formula & symmetry & method & remark & result \\
\hline
TaBSe & R-3m & rVV10 & - & volume of the conventional unit cell (hexagonal axes) 277.2 Å³; number of atoms in the cell 18 \\
SbInS2Te & Imm2 & PBE & - & volume of the conventional unit cell (Z = 4) 689.5 Å³ \\
HfZrTa2Si2 & I4mm & TM & - & volume of the conventional unit cell 212.3 Å³; number of atoms in the cell 12 \\
Dy-Pd-In compound DyPdIn & P-62m & r2SCAN & - & volume of the conventional unit cell (Z = 3) 194.3 Å³ \\
HfTaNbTiO8 & Cmm2 & SevenNet-l3i5 (machine-learned potential) & - & volume of the conventional unit cell 289.7 Å³; number of atoms in the cell 24; volume per atom 12.07 Å³ \\
silver cobalt antimonide (Ag2CoSb) & Fm-3m & PET-OMat-S (machine-learned potential) & not the ground state & volume of the conventional unit cell 293.4 Å³; number of atoms in the cell 16 \\
La-Pt-Au-Al compound LaPtAuAl2 & P4/nmm & r2SCAN & - & volume of the conventional unit cell 201.6 Å³; number of formula units Z 2; volume per atom 20.16 Å³ \\
NbAg3 & Pm-3m & PBEsol & - & volume of the conventional unit cell 69.06 Å³; number of atoms in the cell 4; volume per atom 17.27 Å³ \\